First-principles data

Calculations on the (101) face of HfCrCo [Amm2] with r2SCAN yield a surface energy per unit area of 2.46 J m-2.